Ag(100) deposited on monoclinic HfO$_2$(11-1) by r²SCAN+rVV10 (remark: this method failed a lab check: work of separation) => separation work 0.791 J/m²
A-type Ce$_2$O$_3$, at 300 K by r²SCAN+U => cubic-to-harmonic force ratio in percent at classical thermal displacements 15, Γ$_{4ph}$ as a percentage of Γ$_{total}$ for heat-carrying phonons 13, percentage of lattice thermal conductivity from wave-like tunnelling 7
MoRu$_3$ (#25), Ru-99 Mossbauer data by DFT (r2SCAN) => average isomer shift relative to Ru metal 0.04 mm/s
BEuNi$_4$ (#191) by DFT (r2SCAN) => resistivity × MFP, worst axis 21.6 ×10⁻¹⁶ Ω m², degree of transport spin polarisation -39 %